crystal & symmetry & theory & Curie Weiss temperature [K] \\
\hline
K2MnV2O7 & P-42_1m & r2SCAN+U & -3.5 \\
MgMn3I8 & R-3m & r2SCAN+U+rVV10 & -1.3 \\